Computed values

r2SCAN+U+rVV10 gives monoclinic NaCuZn2F7 (space group C2/c, No. 15) a conventional cell volume of 518.8 Å³ and a number of atoms in the cell of 44.

MACE-MPA-0+D3(BJ) (machine-learned potential) predicts that monoclinic HfSnPtS6 (space group Cm, No. 8) has a conventional cell volume (Z = 2) of 372.4 Å³.

DFT-r2SCAN predicts that cubic RbTl4Np3O12 (space group Im-3m, No. 229) has a conventional cell volume of 686.4 Å³, a number of atoms in the cell of 40 and a volume per atom of 17.16 Å³.

MACE-MPA-0 (machine-learned potential) predicts that La2BiAlO6 (space group R-3) has a conventional cell volume (hexagonal axes, 30 atoms) of 420.7 Å³.

DFT-r2SCAN gives orthorhombic LaTi4N6 (space group Cmcm, No. 63) a conventional cell volume of 482.7 Å³, a number of formula units Z of 4 and a volume per atom of 10.97 Å³.

DFT-r2SCAN gives B2 RuAl (space group Pm-3m, No. 221) a conventional cell volume of 26.50 Å³ and a number of atoms in the cell of 2.

DFT-PBEsol gives RhLi2Ga (space group P4/mmm) a conventional cell volume (4 atoms) of 53.34 Å³.

DFT-PBEsol predicts that cubic Rh3Ru (space group Pm-3m, No. 221) has a conventional cell volume (Z = 1) of 53.82 Å³.

DFT-r2SCAN predicts that rhombohedral MnTcO3 (space group R3c, No. 161) has a conventional cell volume (hexagonal axes, 30 atoms) of 328.8 Å³ and a volume per atom of 10.96 Å³.

DFT-r2SCAN gives monoclinic CaYSc (space group C2/m, No. 12) a conventional cell volume of 395.3 Å³ and a number of atoms in the cell of 12.

MACE-MPA-0 (machine-learned potential) gives HfTiNi2Si2 (space group P-4m2) a conventional cell volume of 91.21 Å³ and a number of formula units Z of 1.

MACE-MPA-0 (machine-learned potential) predicts that rhombohedral Li2BiNbO6 (space group R3, No. 146) has a conventional cell volume (hexagonal axes, 30 atoms) of 373.3 Å³.

DFT-r2SCAN predicts that Fr2Na3Br2Cl3 (space group Cm) has a conventional cell volume of 663.3 Å³ and a number of atoms in the cell of 20.

DFT-HSE06 gives monoclinic In2SiGeO7 (space group P21, No. 4) a conventional cell volume of 272.3 Å³ and a number of formula units Z of 2.

PET-OMAD-S (machine-learned potential) predicts that AlB2-type MgB2 has a conventional cell volume (Z = 1) of 28.44 Å³.

DFT-r2SCAN gives Li2PbO2 (space group Pmn21) a conventional cell volume (Z = 4) of 280.6 Å³.

DFT-PBEsol predicts that β-KBiSe2 has a conventional cell volume (hexagonal axes) of 355.6 Å³, a number of formula units Z of 3 and a volume per atom of 29.63 Å³.

WC gives ScTe (space group P63/mmc) a conventional cell volume (8 atoms) of 196.4 Å³.

DFT-r2SCAN gives cubic LiAg2Cd (space group Fm-3m, No. 225) a conventional cell volume (Z = 4) of 279.2 Å³.

HSE06+D3(BJ) predicts that trigonal ordered PtS0.25Se1.5Te0.25 (space group P3m1, No. 156) (remark: doubtful: it relaxed to a cell whose proportions differ from the given one's by over 8%) has a conventional cell volume of 230.3 Å³ and a number of atoms in the cell of 12.

r2SCAN+rVV10 gives monoclinic KP3I4 (space group P21/c, No. 14) a conventional cell volume (32 atoms) of 1156 Å³ and a volume per atom of 36.12 Å³.

DFT-HSE06 gives tetragonal YScGa2N4 (space group P4mm, No. 99) a conventional cell volume (Z = 1) of 91.56 Å³.

r2SCAN+rVV10 gives orthorhombic SnPbSi2O8 (space group Cmmm, No. 65) a conventional cell volume of 244.9 Å³ and a number of formula units Z of 2.

DFT-r2SCAN gives tetragonal SrRu2Ge2 (space group I4/mmm, No. 139) a conventional cell volume of 192.7 Å³ and a number of formula units Z of 2.